[HSE06] CsGeBiCl6 (#149): cell volume per atom = 37.3 Å³/atom
[r²SCAN+rVV10] Ba4Se3Br (#139): main component Vzz of the EFG tensor at Br = -0.52 ×10²¹ V/m², EFG asymmetry parameter η at the Br site = 0.00, abs(CQ) for Br = 3.87 MHz, highest NQR transition frequency for Br = 1.94 MHz
[r²SCAN+rVV10] C8H6Cl2LiN2O5 (#2): conduction-band density-of-states effective mass = 20 m_0, effective conduction band density of states (300 K) = 2.2e+21 cm⁻³, gap to the next-higher conduction band = 1.06 eV, effective hole mass = 30 m_0, DOS effective mass m*_DOS (holes) = 11 m_0, NV (300 K) = 8.7e+20 cm⁻³
[r²SCAN] K7Al2Sb5(100) (#11): Ead (intact CH4, r2SCAN) = -0.11 eV
[r²SCAN] ZnAl2GeN4 (I-42m), (110) surface, ending in N over 2 Al, from the bulk band edges: surface IP = 6.26 eV
[HSE06] alpha′-Ag3In (#221), [110]–[001] shear strain: +1.8%: frequency of the lowest Γ-point optical mode (negative values denote imaginary frequencies) = 90.42 cm⁻¹
[r²SCAN] TaRu3(110) (#221): surface formation energy = 2.80 J m⁻²
[RPA+ on HSE06's orbitals] ordered In0.5Ga0.5As, interstitial molybdenum diffusion, ordered zinc-blende, charge state +2, unpaired electrons: 2 (remark: The search reached its limit of time before it had tried every likely hop, so a lower path is likelier than usual; If the spin changes on the way, to 4 unpaired electrons, the barrier in r2SCAN could be as low as 0.62 eV; If the spin changes on the way, to 4 unpaired electrons, the barrier in HSE06 could be as low as 0.62 eV; The program warned of gap_may_close): energy barrier for diffusion within the (0 0 1) plane = 1.05 eV
[HSE06] LiB3N (#14): calculated electronic band gap = 1.45 eV
[r²SCAN] Er3Cu3Sb4 (#220), 300 K: phonon thermal conductivity (κph) = 2.0 W/(m K), lattice thermal conductivity without isotope scattering = 2.0 W/(m K), lattice thermal conductivity of a polycrystal with 100 nm grains = 1.4 W/(m K), lattice thermal diffusivity = 1.1 mm²/s, CV/V = 1.87 MJ/(m³ K), heat-capacity-weighted mean anharmonic linewidth relative to frequency (%) = 1.4
[r²SCAN] CaPtInGa (Cmc21): nearest-neighbour bond length d(Pt–Ga) = 2.65 Å, nearest-neighbour bond length d(Pt–In) = 2.73 Å, nearest-neighbour bond length d(Ca–Pt) = 2.96 Å
[r²SCAN with HSE06 band edges] KLi4NbO5 (P-1), Ba on K's site: ZPL position for hole capture by a center of charge 0 = 4.70 eV, relaxation energy E_rel (hole capture, initial charge 0) = 0.71 eV, mean energy of the phonons coupled to hole capture by a centre of charge 0 = 76 meV, lower-bound estimate of the Huang–Rhys parameter S for hole trapping in charge state 0 = 9.4, ΔEb (classical, nonradiative hole capture, q = 0) = 5.58 eV, luminescence band maximum for radiative capture of a hole by the defect with charge 0 = 3.99 eV
[rVV10] K2ThI6 (#162): cell volume per atom = 47.0 Å³/atom
[r²SCAN] Sr7ZrN6 (#60): nearest-neighbour bond length d(Zr–N) = 2.07 Å, nearest-neighbour bond length d(Sr–N) = 2.50 Å
[r²SCAN+rVV10 with HSE06 band edges] Sr2AlGeP (#11), vacancy on the aluminum sublattice: ε(0/+) − Ev = 0.67 eV, Ec − ε(0/+) = 0.02 eV
[PBEsol on HSE06 bands] ordered InAs0.25P0.75 (#215), conduction electrons: multivalley density of states effective mass (300 K) = 0.073 m_0, effective density of states N_eff at 300 K = 0.049 ×10¹⁹ per cm³, S (model, 1e18 cm⁻³, 300 K) = -130 μV/K, PF_max (model, 300 K) = 18 μW/(cm K²), clamped-ion dielectric permittivity ε(∞) = 10.1, static dielectric constant = 13.0